Computed values

* RbMgCl$_3$·6H$_2$O in #15: r2SCAN splitting of the top two valence bands 0.00 eV
* sodium lithium chloride (NaLi$_2$Cl$_3$) in #139: r2SCAN splitting of the top two valence bands 0.00 eV
* indium gallium rhodium oxide (In$_{12}$Ga$_4$Rh$_2$O$_{15}$) in #31: r2SCAN splitting of the top two valence bands 0.00 eV
* aluminium cyclohexaphosphate (AlP$_3$O$_9$): r2SCAN splitting of the top two valence bands 0.00 eV
* Zn(NH$_3$)CO$_3$ in #33: r²SCAN+rVV10 splitting of the top two valence bands 0.00 eV
* LiAg$_2$(BF$_4$)F$_2$ in #1: r2SCAN splitting of the top two valence bands 0.39 eV
* SiP2O7 in Pa-3: r2SCAN splitting of the top two valence bands 0.00 eV
* sodium gallium tin chloride (NaGaSn$_2$Cl$_6$) in #146: r²SCAN+rVV10 splitting of the top two valence bands 0.15 eV
* As$_2$S$_3$ in #166: r²SCAN+rVV10 splitting of the top two valence bands 0.39 eV
* YAcO2S in P4mm: r2SCAN splitting of the top two valence bands 0.00 eV
* NaTl3Nb4O9(PO4)2 in Ama2: r2SCAN splitting of the top two valence bands 0.00 eV
* Pb8O5(AsO4)2 in C2/m: r2SCAN splitting of the top two valence bands 0.01 eV
* skutterudite Fe4CeP12: r2SCAN splitting of the top two valence bands 0.04 eV
* FrSb$_2$S$_4$ in #2: r²SCAN+rVV10 splitting of the top two valence bands 0.31 eV
* C$_{12}$H$_{38}$B$_4$N$_2$O$_6$ in #2: r²SCAN+rVV10 splitting of the top two valence bands 0.00 eV
* C$_8$H$_{22}$I$_6$N$_2$ in #2: r²SCAN+rVV10 splitting of the top two valence bands 0.03 eV